DFT results

Within r²SCAN, MgFeGe4 [I4/mcm] is found to have a nearest neighbours (Fe–Ge) of 2.54 Å and a nearest neighbours (Mg–Fe) of 2.69 Å.